- IrVO<sub>4</sub> (No. 109): DFT-HSE06 computed band gap E<sub>g</sub> 0.7 eV
- Zr<sub>2</sub>RuIrSb<sub>2</sub> (No. 115): DFT-r2SCAN computed band gap E<sub>g</sub> 0.0 eV
- ScGaP<sub>2</sub> (No. 160): DFT-HSE06 computed band gap E<sub>g</sub> 0.6 eV
- MgSn<sub>4</sub>S<sub>8</sub> (No. 216): DFT-r2SCAN computed band gap E<sub>g</sub> 0.0 eV
- RbScO2 (P63/mmc): GW (G0W0 from r2SCAN) computed band gap E<sub>g</sub> 6.0 eV
- LiMnSe<sub>2</sub> (No. 187): DFT-r2SCAN computed band gap E<sub>g</sub> 0.0 eV
- Li<sub>2</sub>CaGeO<sub>4</sub> (No. 121): DFT-PBEsol computed band gap E<sub>g</sub> 4.2 eV
- Rb<sub>3</sub>LuF<sub>6</sub> (No. 14): DFT-HSE06 computed band gap E<sub>g</sub> 8.2 eV
- SrAg2SnSe4 (I-42m), no spin: HSEsol computed band gap E<sub>g</sub> 0.2 eV
- Ga<sub>2</sub>AlNAs<sub>2</sub> (No. 119): DFT-r2SCAN computed band gap E<sub>g</sub> 0.4 eV
- Si (No. 12), +3.6% strain along [100], no Poisson relaxation: PBE0@PBE computed band gap E<sub>g</sub> 1.5 eV [experiment: unstrained Si (phase not stated): band gap 1.12 eV (near room temperature)]
- Hf<sub>3</sub>SiO<sub>8</sub> (No. 65): BLYP computed band gap E<sub>g</sub> 2.6 eV